Computed values

Ca5Pd (Pnma); r2SCAN; mean Bader effective charge Q_B of Pd: -3.42 e
Ta3W (Pm-3n); r2SCAN; cell volume per atom: 17.8 Å3/atom